- hexagonal BaGe<sub>3</sub> (P6<sub>3</sub>/mmc, No. 194): r2SCAN R(450 nm) 54 %, R(550 nm) 53 %, R(633 nm) 52 %, R(650 nm) 52 %
- HfCoAs (Pnma): r2SCAN R(450 nm) 48 %, R(550 nm) 47 %, R(633 nm) 52 %, R(650 nm) 52 %
- monoclinic Y<sub>6</sub>ZnTe<sub>3</sub>Se<sub>2</sub> (C2/m, No. 12): r2SCAN+rVV10 R(450 nm) 25 %, R(550 nm) 29 %, R(633 nm) 33 %, R(650 nm) 33 %
- PtAg3 (Pm-3m): r2SCAN R(450 nm) 45 %, R(550 nm) 59 %, R(633 nm) 64 %, R(650 nm) 65 %